formula; symmetry; case; functional; E_surf [J m⁻²]
Pt₈Zn; I4/mmm, No. 139; (2 1 1) surface plane; DFT (r2SCAN); 1.9
Al2MoO6; P42/mnm; (100) surface, ending in 3 O over Al2Mo; DFT (r2SCAN); 1.3